Calculated properties

We ran DFT-r2SCAN on SrGd₂O₄ in Pnma, No. 62 (remark: without LO-TO splitting) and found that its highest-frequency Γ mode without LO–TO splitting is 601 cm⁻¹.
We ran r2SCAN+rVV10 on GdCI in C2/m, No. 12 and found that its ωp is 1.92 eV, its rms electron group velocity at EF is 4.30 ×10⁵ m/s, its ρ0λ product is 62.5 ×10⁻¹⁶ Ω m², its smallest intraband plasma frequency is 0.24 eV, its maximum Drude plasma frequency is 2.70 eV and its best-axis ρλ is 34.1 ×10⁻¹⁶ Ω m².